Calculated properties

## SnWS3Se (P3m1)
PBE+D3(BJ) results
volume of the conventional unit cell: 120.9 Å³
number of formula units Z: 1